Ba2RuZnO6 in Fm-3m was studied in r²SCAN (remark: not the ground state; without LO-TO splitting), where its highest phonon wavenumber at q = 0 (without LO–TO splitting) equals 715 cm^-1.

C6H8N2O4 in P21/c, #14 was studied in r2SCAN+rVV10, where its C 2p orbital occupancy per atom equals 2.8, its mean energy of the filled carbon 2p states measured from the valence band edge equals -4.41 eV, its H 1s orbital occupancy per atom equals 0.6, its mean energy of the filled hydrogen 1s states measured from the valence band edge equals -4.54 eV, its O 2p orbital occupancy per atom equals 4.4 and its mean energy of the filled oxygen 2p states measured from the valence band edge equals -3.13 eV.

SnP2O6 (tin(II) metaphosphate) in C2/c, #15 was studied in r²SCAN, where its mean atoms-in-molecules (AIM) charge on Sn equals 1.63 e, its mean atoms-in-molecules (AIM) charge on P equals 3.87 e and its mean atoms-in-molecules (AIM) charge on O equals -1.56 e.

Within r2SCAN+rVV10, BaCaPdAl in R3m is found to have a logarithmic derivative of the magnetic moment with respect to volume of -0.82 and a bulk modulus of 22.8 GPa.